DFT results

Compound & Space group & Functional & Result \\
\hline
β-TaNO & P2$_{1}$/c, #14 & DFT-r2SCAN & unit cell volume 128.6 Å³; number of atoms in the cell 12 \\
Ru-Cu-Al compound RuCuAl & I4mm, #107 & r²SCAN+rVV10 & unit cell volume 76.99 Å³; number of atoms in the cell 6 \\
Al$_{3}$BN$_{2}$P$_{2}$ & P3m1, #156 & DFT-HSE06 & unit cell volume 104.4 Å³; number of formula units Z 1 \\
potassium indium selenide (KInSe$_{2}$) & I-4m2, #119 & PET-OMat-S+D3(BJ) (machine-learned potential) & unit cell volume (8 atoms) 233.2 Å³; volume per atom 29.15 Å³ \\
titanium niobium oxide (Ti$_{3}$NbO$_{8}$) & P2/m, #10 & DFT-r2SCAN & unit cell volume (Z = 1) 129.1 Å³ \\
Nb$_{2}$Se$_{3}$Te & P3m1, #156 & PBE+D3(BJ) & unit cell volume 130.1 Å³; number of formula units Z 1 \\
Mo$_{3}$WS$_{5}$Se$_{3}$ & Cm, #8 & PET-MAD-S 1.6+D3(BJ) (machine-learned potential) & unit cell volume 452.1 Å³; number of formula units Z 2 \\
Hg2MoO4 & Pc & DFT-HSE06 & unit cell volume 240.2 Å³; number of atoms in the cell 14 \\
hafnium zirconium arsenide (Hf$_{2}$Zr$_{2}$As) & P-3m1, #164 & SevenNet-l3i5 (machine-learned potential) & unit cell volume 114.6 Å³; number of atoms in the cell 5 \\
SnGeSi$_{2}$O$_{8}$ & Cmm2, #35 & rigid-ion Morse (force field) & unit cell volume 227.3 Å³; number of formula units Z 2 \\
Al$_{2}$Si$_{2}$O$_{7}$ & Fd-3m, #227 & DFT-r2SCAN & unit cell volume 726.9 Å³; number of formula units Z 8 \\
Cs2MgSiS4 & I-42m & DFT-PBEsol & unit cell volume 437.6 Å³; number of atoms in the cell 16 \\
CaAu2 & Imma & DFT-HSE06 & unit cell volume 273.7 Å³; number of formula units Z 4 \\
cubic lead zirconate & - & DFT (LDA) & unit cell volume (Z = 1) 69.39 Å³ \\
Zr$_{2}$N$_{2}$O & C2/m, #12 & DFT-PBEsol & unit cell volume (20 atoms) 273.8 Å³ \\
Sr-Li-Au-Sn compound Sr$_{3}$Li$_{2}$AuSn$_{3}$ & R32, #155 & PET-OMAD-S (machine-learned potential) & unit cell volume (hexagonal axes) 715.5 Å³; number of formula units Z 3; volume per atom 26.50 Å³ \\